PBEsol gives cubic NbCoPb in #216 a unit cell volume of 213.6 Å³ and a number of atoms in the cell of 12.
r2SCAN predicts that Cs2InIrTe2Se2 in R-3m has a unit cell volume (hexagonal axes) of 740.4 Å³, a number of formula units Z of 3 and a volume per atom of 30.85 Å³.
PBE gives tetragonal LaZn₂InAs in #129 a unit cell volume of 223.3 Å³ and a number of formula units Z of 2.
PET-MAD-S 1.6 (machine-learned potential) gives In3AlAs4 in Pmmm a unit cell volume of 182.3 Å³ and a number of atoms in the cell of 8.
r2SCAN+rVV10 predicts that RbSbTe2 in R-3m has a unit cell volume (hexagonal axes, 12 atoms) of 442.1 Å³.
PET-MAD-S 1.6 (machine-learned potential) gives cubic caesium chloride in #221 a unit cell volume (Z = 1) of 70.92 Å³ and a volume per atom of 35.46 Å³.
r2SCAN predicts that L12 Ni₃Pd has a unit cell volume (4 atoms) of 47.00 Å³.
r2SCAN+D3 predicts that tetragonal GdAg₂ in #139 has a unit cell volume of 127.4 Å³ and a number of atoms in the cell of 6.
PBEsol predicts that tetragonal CaHfV₂O₈ in #119 has a unit cell volume (Z = 2) of 296.5 Å³ and a volume per atom of 12.36 Å³.
PBEsol gives cubic ordered Mg₀.₂₅Cd₀.₇₅Ag in #229 a unit cell volume of 288.5 Å³ and a number of atoms in the cell of 16.
PBE+U predicts that tetragonal MnHgCoF₆ in #102 has a unit cell volume of 258.7 Å³ and a number of atoms in the cell of 18.
r2SCAN+U+rVV10 gives orthorhombic CuMnCl₃ in #62 a unit cell volume of 425.0 Å³, a number of formula units Z of 4 and a volume per atom of 21.25 Å³.